First-principles data

Compound; Symmetry; Functional; Cell volume [Å³]; Number of formula units Z
Cs3KRb2Au3Cl3; Cm, no. 8; SCAN+rVV10; 947.7; 2